Calculated properties

Formula	Symmetry	Case	Method	Remark	Cleavage energy [J/m2]
tin selenide SnSe	P2₁/m	2D sheet, number of layers: 4	r2SCAN+rVV10	doubtful: the cells may differ in a second way, such as a distortion that only some of them made, so their differences needn't come from the stated change	0.4